First-principles data

- indium titanate (In2TiO5) (Pnma), gap: HSE06, wavelength: 633, height: 127: an index that was given by hand (remark: with an index that was given by hand) minimum pitch between two waveguides at 633 nm 894 nm, max. principal RI (λ = 633 nm) 2.25